r²SCAN+rVV10 run on B1 LaBi(100) grown on tetragonal Mo5Si3(100) finished: work of separation = 2.21 J/m², shortest distance across = 2.75 Å, contact potential = -0.44 eV
r²SCAN+rVV10 run on hexagonal AlB2(10-12) grown on cubic TiC(100) finished: work of separation = 2.81 J/m², shortest distance across = 1.63 Å, contact potential = -0.680 eV
r²SCAN+rVV10 run on rhombohedral RbLuS2(10-14) grown on rhombohedral TlBiS2(10-14) finished: work of separation = 0.928 J/m², shortest distance across = 2.70 Å, interface dipole = -0.601 eV
r²SCAN+rVV10 run on P63/mmc Cr2AlC(0001) on R-3c ZnCO3(10-14) (remark: this method failed a lab check: work of separation) finished: work of separation = 1.52 J/m²
r²SCAN+rVV10 run on P63/mmc Tb(0001) on R3m InSe(0001) (remark: this method failed a lab check: work of separation) finished: work of separation = 1.78 J/m²
r²SCAN+rVV10 run on hexagonal MoP(0001) grown on cubic CeO2(111) (remark: this method failed a lab check: work of separation) finished: work of separation = 2.67 J/m²
r²SCAN+rVV10 run on Fm-3m ScS(100) on P63/mmc Ti3Al(10-10) finished: work of separation = 1.99 J/m², shortest distance across = 2.40 Å, contact potential = -0.748 eV
r²SCAN+rVV10 run on orthorhombic Ir2Si(001) grown on rhombohedral Bi2Se3(0001) (remark: this method failed a lab check: work of separation) finished: work of separation = 1.01 J/m²
r²SCAN+rVV10 run on Fddd Ag2SO4(011) on Fm-3m ThO2(110) finished: work of separation = 1.51 J/m², shortest distance across = 2.20 Å, interface dipole = 2.06 eV
r²SCAN+rVV10 run on TiC(001) with a Ga(010) overlayer finished: work of separation = 1.94 J/m², work of adhesion (at most twice the metal's surface energy) = 1.94 J/m², contact angle = 62 degrees, spacing = 1.95 Å
r²SCAN+rVV10 run on cubic BaTe(100) grown on TiO2(101) [I41/amd] finished: work of separation = 0.811 J/m², shortest distance across = 2.58 Å, interface dipole = -0.821 eV
r²SCAN+rVV10 run on Pmmn Cu3Al(100) on Fm-3m VH2(111) finished: work of separation = 2.22 J/m², shortest distance across = 1.83 Å, contact potential = 0.37 eV